First-principles data

- Zn3Mo2Ti4C3 (C2/c, No. 15): r2SCAN energy above hull 103 meV/atom, cohesive energy 5.26 eV/atom, states at Fermi level 0.69 per eV per atom, unenhanced Sommerfeld coefficient 19.4 mJ/(mol K²), density 6.34 g/cm³
- Na2PaHfSe4 (P2/m): r2SCAN energy above hull 70 meV/atom, cohesive energy 4.60 eV/atom, states at Fermi level 0.40 per eV per atom, unenhanced Sommerfeld coefficient 7.52 mJ/(mol K²), density 6.68 g/cm³, formation energy with spin-orbit coupling -1.467 eV/atom
- Mg3Au4Ga4 (Immm): r2SCAN energy above hull 46 meV/atom, cohesive energy 3.11 eV/atom, states at Fermi level 0.31 per eV per atom, unenhanced Sommerfeld coefficient 8.0 mJ/(mol K²), density 9.40 g/cm³, formation energy with spin-orbit coupling -0.391 eV/atom
- Al2ZnTi5 (I4/mmm, No. 139): r2SCAN energy above hull 53 meV/atom, cohesive energy 4.28 eV/atom, states at Fermi level 0.97 per eV per atom, unenhanced Sommerfeld coefficient 18.24 mJ/(mol K²), density 4.63 g/cm³
- Sn3Sc7C2 (Cmmm, No. 65): r2SCAN energy above hull 41 meV/atom, cohesive energy 5.27 eV/atom, states at Fermi level 0.42 per eV per atom, unenhanced Sommerfeld coefficient 11.9 mJ/(mol K²), density 4.97 g/cm³, formation energy with spin-orbit coupling -0.832 eV/atom
- ZnIr3Ti4 (Fmmm, No. 69): r2SCAN energy above hull 37 meV/atom, cohesive energy 5.96 eV/atom, states at Fermi level 0.81 per eV per atom, unenhanced Sommerfeld coefficient 15.36 mJ/(mol K²), density 11.61 g/cm³, formation energy with spin-orbit coupling -0.759 eV/atom
- Zr2ScAs (Cmcm, No. 63): r2SCAN energy above hull 39 meV/atom, cohesive energy 5.37 eV/atom, states at Fermi level 0.54 per eV per atom, unenhanced Sommerfeld coefficient 5.08 mJ/(mol K²), density 5.94 g/cm³
- LaGe3 (Cmcm, No. 63): r2SCAN energy above hull 79 meV/atom, cohesive energy 4.39 eV/atom, states at Fermi level 0.33 per eV per atom, unenhanced Sommerfeld coefficient 3.12 mJ/(mol K²), density 6.37 g/cm³
- LaYBi2 (R-3m): r2SCAN+rVV10 energy above hull 5 meV/atom, cohesive energy 4.63 eV/atom, states at Fermi level 0.11 per eV per atom, unenhanced Sommerfeld coefficient 1.00 mJ/(mol K²), density 7.96 g/cm³, formation energy with spin-orbit coupling -1.205 eV/atom
- ZnIrHfSc (F-43m, No. 216): r2SCAN energy above hull 49 meV/atom, cohesive energy 5.45 eV/atom, states at Fermi level 0.39 per eV per atom, unenhanced Sommerfeld coefficient 3.64 mJ/(mol K²), density 11.42 g/cm³, formation energy with spin-orbit coupling -0.710 eV/atom
- V2B (I4/mcm): r2SCAN energy above hull 55 meV/atom, cohesive energy 5.79 eV/atom, states at Fermi level 0.58 per eV per atom, unenhanced Sommerfeld coefficient 4.11 mJ/(mol K²), density 6.00 g/cm³
- SnP4 (P21/c, No. 14): r2SCAN energy above hull 105 meV/atom, cohesive energy 3.28 eV/atom, states at Fermi level 0.18 per eV per atom, unenhanced Sommerfeld coefficient 2.05 mJ/(mol K²), density 3.60 g/cm³, formation energy with spin-orbit coupling 0.086 eV/atom
- ZnRh2Mg3 (Cmmm, No. 65): r2SCAN energy above hull 41 meV/atom, cohesive energy 3.32 eV/atom, states at Fermi level 0.50 per eV per atom, unenhanced Sommerfeld coefficient 7.14 mJ/(mol K²), density 6.22 g/cm³
- W5V5Si6 (Cm, No. 8): r2SCAN energy above hull 41 meV/atom, cohesive energy 6.11 eV/atom, states at Fermi level 0.63 per eV per atom, unenhanced Sommerfeld coefficient 23.8 mJ/(mol K²), density 10.18 g/cm³, formation energy with spin-orbit coupling -0.395 eV/atom
- IrLiNaCl6 (P-31c, No. 163): r2SCAN energy above hull 15 meV/atom, cohesive energy 3.22 eV/atom, states at Fermi level 0.30 per eV per atom, unenhanced Sommerfeld coefficient 6.39 mJ/(mol K²), density 3.52 g/cm³, formation energy with spin-orbit coupling -1.290 eV/atom
- Al4Au2Pd3 (C2/m, No. 12): r2SCAN energy above hull 99 meV/atom, cohesive energy 4.35 eV/atom, states at Fermi level 0.23 per eV per atom, unenhanced Sommerfeld coefficient 4.86 mJ/(mol K²), density 10.09 g/cm³, formation energy with spin-orbit coupling -0.636 eV/atom
- NiFeZr2 (Amm2, No. 38): r2SCAN energy above hull 129 meV/atom, cohesive energy 5.35 eV/atom, states at Fermi level 0.97 per eV per atom, unenhanced Sommerfeld coefficient 9.12 mJ/(mol K²), density 7.24 g/cm³
- Nb4Ta3Zr (P4/mmm, No. 123): r2SCAN energy above hull 58 meV/atom, cohesive energy 6.86 eV/atom, states at Fermi level 1.53 per eV per atom, unenhanced Sommerfeld coefficient 28.80 mJ/(mol K²), density 11.25 g/cm³, formation energy with spin-orbit coupling 0.050 eV/atom
- YbLiFr2I6 (Fm-3m, No. 225): r2SCAN+rVV10 energy above hull 0.0 meV/atom, states at Fermi level 0.66 per eV per atom, unenhanced Sommerfeld coefficient 15.6 mJ/(mol K²), density 5.53 g/cm³, formation energy with spin-orbit coupling -1.562 eV/atom
- Fr6I2Br3 (C2/m): r2SCAN+rVV10 energy above hull 74 meV/atom, states at Fermi level 0.13 per eV per atom, unenhanced Sommerfeld coefficient 3.4 mJ/(mol K²), density 4.69 g/cm³, formation energy with spin-orbit coupling -1.644 eV/atom
- CaAuGa2Al (Imm2): r2SCAN energy above hull 0.0 meV/atom, cohesive energy 3.54 eV/atom, states at Fermi level 0.32 per eV per atom, unenhanced Sommerfeld coefficient 3.75 mJ/(mol K²), density 6.83 g/cm³, formation energy with spin-orbit coupling -0.602 eV/atom
- SnNiBaGe2 (I4mm, No. 107): r2SCAN energy above hull 76 meV/atom, cohesive energy 3.97 eV/atom, states at Fermi level 0.39 per eV per atom, unenhanced Sommerfeld coefficient 4.60 mJ/(mol K²), density 6.91 g/cm³, formation energy with spin-orbit coupling -0.428 eV/atom
- Sr3RhRu2O9 (P-3m1): r2SCAN energy above hull 36 meV/atom, cohesive energy 5.23 eV/atom, states at Fermi level 0.20 per eV per atom, unenhanced Sommerfeld coefficient 6.9 mJ/(mol K²), density 6.41 g/cm³
- YNbFe4 (F-43m): r2SCAN energy above hull 77 meV/atom, cohesive energy 4.81 eV/atom, states at Fermi level 0.70 per eV per atom, unenhanced Sommerfeld coefficient 9.84 mJ/(mol K²), density 7.40 g/cm³